{"formula": "RbTlAgCl3", "sg": "P21/m, No. 11", "xc": "r²SCAN+rVV10", "unit cell volume (Z = 2) [Å³]": 376.3}
{"formula": "SnGeSi4As8", "sg": "Pm, No. 6", "xc": "PET-OMAD-S (machine-learned potential)", "unit cell volume [Å³]": 340.0, "number of atoms in the cell": 14}
{"formula": "La4P3Se", "sg": "I4/mmm, No. 139", "xc": "optB86b-vdW", "unit cell volume (16 atoms) [Å³]": 437.7, "volume per atom [Å³]": 27.36}
{"formula": "BaIn2", "sg": "Imma, No. 74", "xc": "DFT-PBEsol", "unit cell volume (12 atoms) [Å³]": 373.9, "volume per atom [Å³]": 31.16}
{"formula": "β-pyrochlore KOs2O6", "xc": "vdW-DF2", "unit cell volume (72 atoms) [Å³]": 1105, "volume per atom [Å³]": 15.35}
{"formula": "InGaS2Te", "sg": "Imm2, No. 44", "xc": "SevenNet-0 (machine-learned potential)", "unit cell volume (Z = 4) [Å³]": 611.1}
{"formula": "gallium(III) phosphide", "sg": "R-3m, No. 166", "xc": "DFT (r2SCAN)", "unit cell volume (hexagonal axes, 12 atoms) [Å³]": 247.7, "volume per atom [Å³]": 20.64}
{"formula": "In2Ga3AlNP5", "sg": "Cm", "xc": "DFT-PBEsol", "unit cell volume (24 atoms) [Å³]": 481.8}